Hf3Rh (space group Fm-3m) / PBEsol / volume of the conventional unit cell: 295.5 Å³ / number of formula units Z: 4 / volume per atom: 18.47 Å³
Li2VGaO4 (space group P2/m) / SevenNet-0 (machine-learned potential) / volume of the conventional unit cell (8 atoms): 75.22 Å³ / volume per atom: 9.403 Å³
CdZnAsI (space group Pna21) / r2SCAN+rVV10 / volume of the conventional unit cell (16 atoms): 474.9 Å³
Fr2KYCl6 (space group Fm-3m) / r2SCAN / volume of the conventional unit cell: 1416 Å³ / number of atoms in the cell: 40
C7H7ClO4 (space group P-1) / r2SCAN+D3(BJ) / volume of the conventional unit cell: 379.4 Å³ / number of formula units Z: 2
KNaTiF6 (space group Pna21) / r2SCAN+rVV10 / volume of the conventional unit cell: 526.0 Å³ / number of atoms in the cell: 36
CaYNi2 (space group P4/mmm) / HSE06 / volume of the conventional unit cell: 79.63 Å³ / number of atoms in the cell: 4
BaGeF6 (space group R-3) / PBEsol (remark: doubtful) / volume of the conventional unit cell (hexagonal axes): 388.2 Å³ / number of formula units Z: 3
MgTi2Pt3 (space group P4/mmm) / SOGGA / volume of the conventional unit cell (6 atoms): 89.91 Å³
Mg3ScS4 (space group Cmmm) / rev-vdW-DF2 / volume of the conventional unit cell: 282.2 Å³ / number of atoms in the cell: 16
BaPtS3 (space group P63/mmc) / PBEsol / volume of the conventional unit cell (10 atoms): 227.7 Å³
SnGeP2 (space group I-42d) / SevenNet-l3i5 (machine-learned potential) (remark: doubtful: it relaxed to a cell whose proportions differ from the given one's by over 8%) / volume of the conventional unit cell (16 atoms): 393.0 Å³